Ca5PuS6 (C2/m) by hybrid DFT (HSE06) → calculated gap of one spin 3.40 eV
quadruple perovskite Cu3Mn4ThO12 by hybrid DFT (HSE06) → calculated gap of one spin 3.63 eV
cubic Sr2YPdO6 (Fm-3m) by hybrid DFT (HSE06) → calculated gap of one spin 3.93 eV
NiBr3 (R-3) by hybrid DFT (HSE06) → calculated gap of one spin 3.20 eV